DFT results

[r2SCAN] Ba2BiTaO6 (C2/m), Bi and Ta on each other's sites, charge: 0: close anti-site pair energy = 0.82 eV
[r2SCAN] hexagonal EuAg₂Zn₃ (P6/mmm): reflectivity for light of wavelength 450 nm = 57 %, reflectivity for light of wavelength 550 nm = 66 %, reflectivity for light of wavelength 633 nm = 69 %, reflectivity for light of wavelength 650 nm = 70 %
[r2SCAN+rVV10] In3AlSb4 (P-43m), neutral Sb vacancy, Sb-rich: defect formation enthalpy ΔHf = 2.92 eV
[r2SCAN with HSE06 band edges] orthorhombic Ba₂SrO₃ (Immm), Cr at the Sr position (Cr_Sr): photoluminescence linewidth at 300 K for recombination of a conduction-band electron with the defect in charge state +3 = 0.75 eV
[r2SCAN] monoclinic RbSbB₂O₆ (Cc) (remark: without LO-TO splitting): highest phonon wavenumber at q = 0 (without LO–TO splitting) = 1407 cm-1
[r2SCAN + spin-orbit coupling] monoclinic Ba₄Sb₂O (P2₁/m): electronic band gap at the r2SCAN+SOC level = 1.06 eV
[r2SCAN] rhombohedral Ag₂Zn(CO₃)₂ (R3̄): highest infrared-active longitudinal optical mode frequency = 1514 cm-1
[LDA] orthorhombic WCoPt (Imm2): density of states within about 0.4 eV of the Fermi energy = 0.904 states/eV per atom
[CHGNet 0.3.0 (machine-learned potential)] rhombohedral Ir₄Cu₃ (R3): volume = 13.6 Å3/atom
[vdW-DF2] tetragonal TaCu₂Ga₃ (P4/mmm): density of states within about 0.2 eV of the Fermi energy = 0.354 states/eV per atom
[r2SCAN with HSE06 band edges] α-calcium silicon nitride, S at the N position (S_N), growth environment most conducive to this defect, lattice site 8c (0.15, 0.72, 0.04): formation energy at the VBM for charge state +1 = 0.44 eV, formation energy at the VBM for charge state -1 = 8.38 eV
[r2SCAN] orthorhombic Sr₃Ni₄Cu₂P₆ (Immm) (remark: metallic, and in good metals electrons carry most of the heat): B/G ratio = 1.76, longitudinal wave velocity = 5.25 km/s, S-wave velocity VS = 2.99 km/s, mean acoustic wave velocity = 3.32 km/s, θ_Debye = 388 K, lower limit of lattice thermal conductivity = 0.96 W m-1 K-1